Within r²SCAN+D4, SiBrCl (P21/m) is found to have a formation energy from the elements of -0.94 eV per atom. Within r2SCAN meta-GGA, PbTlSr6 (Pmm2, No. 25) (spin polarisation off) is found to have a formation energy from the elements of -0.27 eV per atom. Within r2SCAN meta-GGA, ZnMgO2 (C2/m, No. 12) is found to have a computed E_g of 2.96 eV. In the lab, Mg0.5Zn0.5O (alloy) shows a band gap of 4.5 eV (film, metastable solid solution). Within DFT (PBE), TbSF (P63/mmc) is found to have a mass density of 6.74 g/cc and a signed distance to the hull of all other phases (positive above) of 63 meV atom⁻¹. In experiments on TbSF (tetragonal PbFCl type, P4/nmm), the density is 7.04 g/cm³ (X-ray density). Within PBE+D3(BJ), InAl2P2As (I-4m2) (+1.5% biaxial strain in the (001) plane) is found to have a computed E_g^dir of 1.711 eV. Within DFT (PBEsol), AuInAg2 (P4/mmm, No. 123) is found to have a ρ(300 K) of 6.1 μΩ cm. Within VASP (PBEsol with hybrid band edges), Si:Ga (N_Ga = 10^20.4 cm⁻³, T_growth = 900 °C) (remark: in holes, at the solubility limit) is found to have a log10 doping limit (cm⁻³) of 19.47. Within r²SCAN+U+rVV10, V2O4H (Pmc21, No. 26) is found to have a formation energy from the elements of -2.21 eV per atom.